compound & symmetry & functional & current polarization (j_↑ − j_↓)/(j_↑ + j_↓) [%] & lowest plasma frequency ω$_p$ along any direction [eV] & max. eigenvalue of the ω$_p$ tensor [eV] & bulk resistivity times mean free path, ρ$_{0λ}$ [10⁻¹⁶ Ω m²] & (ρλ)_min (best transport axis) [10⁻¹⁶ Ω m²] & ρ$_{0λ}$ along the worst transport axis [10⁻¹⁶ Ω m²] \\
\hline
FeH & F-43m & r²SCAN & 58 & 5.46 & 5.46 & 8.6 & 8.6 & 8.6 \\